| Formula | Space group | Theory | Maximum phonon energy [meV] |
|---|---|---|---|
| Zr5SiSb3 | P63/mcm | PBEsol+SOC | 47 |
| Sc4SbTe3 | I4/mmm | PBEsol+SOC | 28 |